We ran r2SCAN+rVV10 on Sr3PtI3 (P21/m) and found that its calculated band gap including spin-orbit coupling is 0.00 eV.
We ran DFT-HSE06 on rhombohedral Sc$_{2}$GeTe (R$\bar{3}$m) and found that its calculated band gap including spin-orbit coupling is 0.00 eV.
We ran DFT-r2SCAN on Ca4AuSn3 (P4/mmm) and found that its calculated band gap including spin-orbit coupling is 0.00 eV.
We ran DFT-HSE06 on triclinic K$_{12}$BaY$_{13}$SbS$_{25}$ (P1) and found that its calculated band gap including spin-orbit coupling is 2.00 eV.
We ran DFT-HSE06 on a chemically disordered alloy of CuIn$_{0.375}$B$_{0.625}$S$_{2}$ (I$\bar{4}$2d) and found that its calculated band gap including spin-orbit coupling is 2.47 eV.
We ran r2SCAN+rVV10 on orthorhombic strontium aluminum antimonide SrAlSb (Pnma) and found that its calculated band gap including spin-orbit coupling is 0.00 eV.
When a chemically disordered alloy of Ti$_{0.1}$Zr$_{0.9}$S$_{3}$ (P2$_{1}$/m) is calculated with DFT-HSE06, the calculated band gap including spin-orbit coupling is 1.90 eV, the calculated minimum direct band gap is 1.94 eV and the calculated bandgap bowing coefficient b is 0.12 eV.
When a chemically disordered alloy of (V$_{0.625}$Nb$_{0.375}$)$_{2}$O$_{5}$ (C2/c) is calculated with DFT-HSE06, the calculated band gap including spin-orbit coupling is 2.98 eV, the calculated minimum direct band gap is 3.19 eV and the calculated bandgap bowing coefficient b is 0.95 eV.
When monoclinic Y$_{6}$BiAs$_{3}$Se$_{2}$ (C2/m) is calculated with r2SCAN+rVV10, the calculated band gap including spin-orbit coupling is 0.00 eV.
When hexagonal intermetallic Ce$_{3}$MnBi$_{5}$ (P6$_{3}$/mcm) is calculated with r2SCAN+rVV10, the calculated band gap including spin-orbit coupling is 0.00 eV.
When monoclinic BaSrSb$_{2}$As$_{2}$ (Pm) is calculated with DFT-HSE06, the calculated band gap including spin-orbit coupling is 0.00 eV.
We ran DFT-r2SCAN on tetragonal intermetallic Mg$_{6}$IrZn (I4/mmm) and found that its calculated band gap including spin-orbit coupling is 0.00 eV.
When tetragonal intermetallic Sc$_{2}$HfPd (P4/mmm) is calculated with DFT-r2SCAN, the calculated band gap including spin-orbit coupling is 0.00 eV.
We ran DFT-HSE06 on orthorhombic barium strontium tin oxide Ba$_{2}$SrSnO (Imma) and found that its calculated band gap including spin-orbit coupling is 0.00 eV.
When tetragonal barium calcium zirconium oxide Ba$_{4}$CaZr$_{5}$O$_{15}$ (P4/mmm) is calculated with DFT-HSE06, the calculated band gap including spin-orbit coupling is 4.63 eV.
We ran DFT-HSE06 on tetragonal potassium mercury bromide KHgBr (P4/nmm) and found that its calculated band gap including spin-orbit coupling is 0.00 eV.